{"formula": "tetragonal Hf1 Te1", "sg": "I4₁md", "xc": "LDA", "lowest optical phonon at the zone centre (negative if imaginary) [cm⁻¹]": 93.74}
{"formula": "rhombohedral Ag1 Bi1 Br6 Li2", "sg": "R3", "case": "+1% biaxial strain parallel to (0001)", "xc": "r²SCAN", "lowest optical phonon at the zone centre (negative if imaginary) [cm⁻¹]": 38.56, "mean electronic relative permittivity": 4.373, "long-wavelength refractive index (mean over directions)": 2.091, "birefringence (extraordinary less ordinary index)": -0.008}
{"formula": "tetragonal Co3 Mn4 Ni1", "sg": "P4/mmm", "xc": "PBEsol", "lowest optical phonon at the zone centre (negative if imaginary) [cm⁻¹]": 111.9}
{"formula": "cubic Al2 C1 Ti6", "sg": "Fm-3m", "xc": "PBEsol", "lowest optical phonon at the zone centre (negative if imaginary) [cm⁻¹]": 113.6}